Simulation summary

Calculations on CdCu (Pm3̄m) with optB88-vdW yield a volume of the unit cell of 32.67 Å³ and a number of atoms in the cell of 2. Calculations on C₂₁H₁₆N₂O (Cc) with r2SCAN+rVV10 yield a volume of the unit cell of 1446 Å³ and a number of formula units Z of 4. Calculations on NaAlH4 (Cmc21) with r²SCAN yield a volume of the unit cell of 245.0 Å³, a number of atoms in the cell of 24 and a volume per atom of 10.21 Å³. Calculations on rock-salt KCl (Fm-3m) with GGA-PBEsol yield a volume of the unit cell of 241.1 Å³ and a number of formula units Z of 4. Calculations on Cd4MnSe2Te3 (Imm2) with r²SCAN (remark: not the ground state) yield a volume of the unit cell (20 atoms) of 638.4 Å³. With r2SCAN+rVV10, we obtain for BiBe₂Ni₃ (P4/nmm) a volume of the unit cell (12 atoms) of 154.4 Å³ and a volume per atom of 12.87 Å³. With r²SCAN, we obtain for Ga₃Lu (I4/mmm) a volume of the unit cell of 594.6 Å³ and a number of formula units Z of 8. With PET-OMat-S (machine-learned potential), we obtain for Al2Ir (P4/mmm) a volume of the unit cell of 51.99 Å³ and a number of atoms in the cell of 3. With r2SCAN+rVV10, we obtain for WCu₄Se₅ (C222₁) a volume of the unit cell of 847.6 Å³ and a number of formula units Z of 4. Calculations on RuSi4P4 (P1) with r²SCAN yield a volume of the unit cell of 157.8 Å³, a number of atoms in the cell of 9 and a volume per atom of 17.53 Å³. With GGA-PBEsol, we obtain for Ti2CdC (P63/mmc) a volume of the unit cell (8 atoms) of 116.3 Å³. Calculations on TaAg₃Se₄ (P4̄3m) with r2SCAN+rVV10 yield a volume of the unit cell of 232.8 Å³ and a number of atoms in the cell of 8.